Calculated properties

## Mg₃NF₃ [Pm-3m], hole carriers
HSE06 + spin-orbit coupling results
Seebeck coefficient (1e+18 cm⁻³ doping, 300 K): 667 μV/K
Seebeck coefficient (1e+19 cm⁻³ doping, 300 K): 470 μV/K
Seebeck coefficient (1e+20 cm⁻³ doping, 300 K): 275 μV/K
Seebeck coefficient (1e+21 cm⁻³ doping, 300 K): 110 μV/K

## MgCdSSe [P3m1], -1.5% biaxial strain in the (0001) plane
DFT-HSE06 results
computed minimum direct band gap: 2.339 eV

## Li₈N₂Te [I4₁md], vanadium dopant on a Li site, Wyckoff 8b, (x, y, z) = (0, 0.15, 0.18)
r2SCAN with HSE06 band edges results
ε(1+/0) − Ev: 2.75 eV
Ec − ε(1+/0): 0.64 eV
ε(0/1-) − Ev: 3.23 eV
Ec − ε(0/1-): 0.16 eV

## NbSe₃ [P2₁/m]
r2SCAN+rVV10 results
ρ × λ (worst axis): 94.5 ×10⁻¹⁶ Ω m²